{"formula": "Bi2SiSe4", "sg": "R3m", "xc": "r²SCAN+rVV10", "shear modulus μ [GPa]": 22, "Young's modulus [GPa]": 55}
{"formula": "FeMnGe", "sg": "Pmmn, orthorhombic", "xc": "r²SCAN", "shear modulus μ [GPa]": 61.1, "Young's modulus [GPa]": 156, "Poisson's ratio (μ)": 0.28, "ρ_calc [g/cm³]": 7.37, "bulk modulus [GPa]": 113, "Ranganathan–Ostoja-Starzewski anisotropy index": 0.93}
{"formula": "VCr3S8", "sg": "P6_3/mmc, hexagonal", "xc": "r²SCAN", "shear modulus μ [GPa]": 22, "Young's modulus [GPa]": 54}
{"formula": "Ni3Cu2O5", "sg": "C2/m, monoclinic", "xc": "r²SCAN+U", "shear modulus μ [GPa]": 77, "Young's modulus [GPa]": 202}
{"formula": "Pd7Rh", "sg": "Fm-3m, cubic", "xc": "r²SCAN", "shear modulus μ [GPa]": 64.1, "Young's modulus [GPa]": 173, "Poisson's ratio (μ)": 0.35, "ρ_calc [g/cm³]": 11.8, "bulk modulus [GPa]": 186, "Ranganathan–Ostoja-Starzewski anisotropy index": 0.82}
{"formula": "dinickel nitride (Ni2N)", "sg": "P4/mmm, tetragonal", "xc": "r²SCAN", "shear modulus μ [GPa]": 85, "Young's modulus [GPa]": 229}
{"formula": "FeLiP", "sg": "P4/nmm, tetragonal", "xc": "GGA-PBEsol", "shear modulus μ [GPa]": 54, "Young's modulus [GPa]": 133}
{"formula": "InZnCuY", "sg": "F-43m, cubic", "xc": "r²SCAN", "shear modulus μ [GPa]": 41.7, "Young's modulus [GPa]": 107, "Poisson's ratio (μ)": 0.29, "ρ_calc [g/cm³]": 7.39, "bulk modulus [GPa]": 85.3, "Ranganathan–Ostoja-Starzewski anisotropy index": 0.25}
{"formula": "NiFe3P4", "sg": "Pm, monoclinic", "xc": "r²SCAN", "shear modulus μ [GPa]": 124, "Young's modulus [GPa]": 296, "Poisson's ratio (μ)": 0.20, "ρ_calc [g/cm³]": 6.29, "bulk modulus [GPa]": 162, "Ranganathan–Ostoja-Starzewski anisotropy index": 0.10}
{"formula": "Cu3AsTe4", "sg": "I-42m, tetragonal", "xc": "r²SCAN+rVV10", "shear modulus μ [GPa]": 22.1, "Young's modulus [GPa]": 59.1, "Poisson's ratio (μ)": 0.34, "ρ_calc [g/cm³]": 6.18, "bulk modulus [GPa]": 60.0, "Ranganathan–Ostoja-Starzewski anisotropy index": 0.58}
{"formula": "SnAg2TeS2", "sg": "Imm2, orthorhombic", "xc": "r²SCAN+rVV10", "shear modulus μ [GPa]": 11, "Young's modulus [GPa]": 31}
{"formula": "Rh4ZrY3", "sg": "P4/mmm, tetragonal", "xc": "r²SCAN", "shear modulus μ [GPa]": 37.2, "Young's modulus [GPa]": 102, "Poisson's ratio (μ)": 0.37, "ρ_calc [g/cm³]": 8.23, "bulk modulus [GPa]": 128, "Ranganathan–Ostoja-Starzewski anisotropy index": 0.09}